First-principles data

crystal & symmetry & case & method & result \\
\hline
K2Ag2US4 & C2/m & - & r²SCAN & magnetic moment per atom 0.22 μB/atom \\
HfVTc & Imma & (101) surface & r²SCAN & surface energy σ 3.02 J/m2 \\